Calculated properties

fluorite-type CoSi2 (Fm-3m) by r2SCAN → volume of the unit cell (12 atoms) 150.0 Å³
Mg2AgH5 (Cmcm) by r2SCAN+D3(BJ) → cell volume 338.1 Å³, number of atoms in the cell 32, volume per atom 10.56 Å³
AlB3N4 (Imm2, orthorhombic) by PBE+D3(BJ) → volume of the unit cell (16 atoms) 157.9 Å³, volume per atom 9.869 Å³
Na3EuBi2S6 (C2/m, monoclinic) by MACE-MPA-0 (machine-learned potential) → cell volume V 589.2 Å³, number of atoms in the cell 24
Cs2CuIrCl6 (Fm-3m, cubic) by SevenNet-l3i5 (machine-learned potential) → conventional cell volume (40 atoms) 1017 Å³
Ti3V3Pt2 (Pmm2, orthorhombic) by r2SCAN → cell volume (Z = 1) 117.8 Å³
RhNi3Zn4 (P4/mmm, tetragonal) by r2SCAN → volume of the conventional unit cell 96.24 Å³, number of atoms in the cell 8, volume per atom 12.03 Å³
Al2NP (R3m, rhombohedral) by PBEsol → unit cell volume (hexagonal axes, Z = 3) 180.4 Å³, volume per atom 15.04 Å³
In3ScO6 (R3, rhombohedral) by MACE-MPA-0+D3(BJ) (machine-learned potential) → unit cell volume (hexagonal axes) 381.0 Å³, number of formula units Z 3
Mn3F10 (P-1, triclinic) by r2SCAN+U → volume of the unit cell (26 atoms) 385.3 Å³
BaSrTi2O6 (Fm-3m) by PBE+U → unit cell volume (40 atoms) 520.8 Å³
K3B6O10Br (R3m, rhombohedral) by r2SCAN → unit cell volume (hexagonal axes, Z = 3) 784.8 Å³